formula; space group; theory; result
Ta₂Mo₂Ge₃Si₅; Amm2, No. 38; DFT-PBE; cell volume (24 atoms) 357.2 Å³
delafossite PtCoO₂; -; DFT-r2SCAN; "cell volume (hexagonal axes) 123.3 Å³; number of atoms in the cell 12"
ZrSi; C2/c; DFT-r2SCAN; "cell volume 140.9 Å³; number of formula units Z 4; volume per atom 17.62 Å³"
GdScH₂Br₄; P6̄m2, No. 187; r2SCAN+rVV10; "cell volume (8 atoms) 167.6 Å³; volume per atom 20.95 Å³"